DFT results

According to r2SCAN+rVV10, P63/mmc Pr(0001) on Pbcn AlTaO4(010) has a shortest interfacial contact distance of 2.40 Å and an interface dipole potential of 0.03 eV.
According to r2SCAN+rVV10, ScAl3 (100) (Pm-3m) on CaTe (100) (Fm-3m) has a shortest interfacial contact distance of 3.04 Å and an interface dipole potential of 0.67 eV.
According to r2SCAN+rVV10, TiAl3 (101) (I4/mmm) on InSiTe3 (0001) (P-31m) has a shortest interfacial contact distance of 2.54 Å and an interface dipole potential of -0.12 eV.
According to r2SCAN+rVV10, Pt2Si (101) (I4/mmm) on MnTe (0001) (P6_3/mmc) has a shortest interfacial contact distance of 2.73 Å and an interface dipole potential of -0.17 eV.
At the r2SCAN+rVV10 level, P63/mmc Hf(0001) on R-3m NiBr2(0001) shows a shortest interfacial contact distance of 2.81 Å and an interface dipole potential of -0.222 eV.
According to r2SCAN+rVV10, LaPt2 (110) (Fd-3m) on CaF2 (110) (Fm-3m) has a shortest interfacial contact distance of 2.42 Å and an interface dipole potential of 1.57 eV.
At the r2SCAN+rVV10 level, Al (110) (Fm-3m) on PrScO3 (100) (Pnma) shows a shortest interfacial contact distance of 1.78 Å and an interface dipole potential of 1.09 eV.
At the r2SCAN+rVV10 level, Cmcm Ca3VN3(001) on Fddd BaAu2P4(001) shows a shortest interfacial contact distance of 2.44 Å.
According to r2SCAN+rVV10, MoO2 (010) (P2_1/c) on MoS2 (0001) (R3m) has a shortest interfacial contact distance of 3.03 Å and an interface dipole potential of 1.28 eV.
At the r2SCAN+rVV10 level, TaRu (101) (P4/mmm) on LiNbO3 (11-20) (R3c) shows a shortest interfacial contact distance of 1.89 Å.
At the r2SCAN+rVV10 level, Pt5Se4 (001) (P2_1/c) on BaTiO3 (010) (Amm2) shows a shortest interfacial contact distance of 2.19 Å and an interface dipole potential of 0.81 eV.
According to r2SCAN+rVV10, LaS (100) (Fm-3m) on PdP2O6 (010) (Pmna) has a shortest interfacial contact distance of 2.32 Å.
At the r2SCAN+rVV10 level, ScSb (100) (Fm-3m) on Er2O2Se (01-11) (P-3m1) shows a shortest interfacial contact distance of 1.94 Å and an interface dipole potential of 0.49 eV.
According to r2SCAN+rVV10, Mn2Au (001) (I4/mmm) on AgTcO4 (001) (I4_1/a) has a shortest interfacial contact distance of 1.79 Å and an interface dipole potential of -1.61 eV.
According to r2SCAN+rVV10, GaF3 (10-14) (R-3c) on Ag2O (100) (Pn-3m) has a shortest interfacial contact distance of 1.79 Å and an interface dipole potential of 3.18 eV.
At the r2SCAN+rVV10 level, MnPd (001) (P4/mmm) on BaTiO3 (100) (Amm2) shows a shortest interfacial contact distance of 1.96 Å and an interface dipole potential of 0.0567 eV.
At the r2SCAN+rVV10 level, NbSe2 (0001) (P6_3/mmc) on Cu2CdSiS4 (110) (Pmn2_1) shows a shortest interfacial contact distance of 2.72 Å and an interface dipole potential of 0.696 eV.
At the r2SCAN+rVV10 level, Pnma TiSi(001) on P-4m2 InGaSb2(100) [zincblende (110)] shows a shortest interfacial contact distance of 2.67 Å and an interface dipole potential of -0.22 eV.
At the r2SCAN+rVV10 level, Ta (100) (Im-3m) on CuAlO2 (01-12) (R-3m) shows a shortest interfacial contact distance of 2.05 Å and an interface dipole potential of 0.307 eV.
At the r2SCAN+rVV10 level, Ta (110) (Im-3m) on LiTaO3 (11-20) (R3c) shows a shortest interfacial contact distance of 2.08 Å and an interface dipole potential of 0.86 eV.
According to r2SCAN+rVV10, Fm-3m NbN(100) on Fm-3m MgO(100) has a shortest interfacial contact distance of 2.59 Å and an interface dipole potential of 0.598 eV.
According to r2SCAN+rVV10, SnNb2O6 (100) (C2/c) on SiO2 (10-10) (P3_221) has a shortest interfacial contact distance of 1.64 Å.
According to r2SCAN+rVV10, WSi2 (101) (I4/mmm) on AlSb (110) (F-43m) has a shortest interfacial contact distance of 2.50 Å and an interface dipole potential of 0.980 eV.
According to r2SCAN+rVV10, P-3m1 PtSe2(0001) on P63/mmc WS2(0001) has a shortest interfacial contact distance of 3.47 Å and an interface dipole potential of 0.00528 eV.
At the r2SCAN+rVV10 level, P-6m2 WN(10-10) on P-1 HfZrO4(110) [baddeleyite (110)] shows a shortest interfacial contact distance of 1.88 Å and an interface dipole potential of 1.78 eV.
At the r2SCAN+rVV10 level, CsICl2 (11-20) (R-3m) on CaAgAs (10-10) (P-62m) shows a shortest interfacial contact distance of 2.53 Å.
According to r2SCAN+rVV10, P3121 GeO2(10-11) on F-43m AlSb(110) has a shortest interfacial contact distance of 1.74 Å.
At the r2SCAN+rVV10 level, Pm-3m ScAl3(100) on P4mm BaTiO3(100) shows a shortest interfacial contact distance of 2.36 Å and an interface dipole potential of -0.70 eV.
According to r2SCAN+rVV10, Pd2B (010) (Pnnm) on CuInS2 (110) (I-42d) has a shortest interfacial contact distance of 2.04 Å and an interface dipole potential of -0.59 eV.
At the r2SCAN+rVV10 level, Mg (0001) (P6_3/mmc) on Fe2O3 (01-12) (R-3c), lattice match 3 shows a shortest interfacial contact distance of 1.95 Å and an interface dipole potential of -0.806 eV.
According to r2SCAN+rVV10, TaO2 (100) (P4_2/mnm) on ZnS (111)A (F-43m), lattice match 2 has a shortest interfacial contact distance of 1.99 Å and an interface dipole potential of 0.0979 eV.
According to r2SCAN+rVV10, Mo (110) (Im-3m) on Si3Ge (112) (P-4m2) [diamond structure (110)] has a shortest interfacial contact distance of 2.42 Å and an interface dipole potential of -0.0812 eV.